Calculated properties

DFT-LDA gives monoclinic RuHfI₂Br₄ [C2/m, no. 12] (remark: doubtful: the cell and its end members may not have kept one structure) an E_mix (ref. HfRuI₆ and HfRuBr₆, both P3̄1m) of 1.685 meV/atom.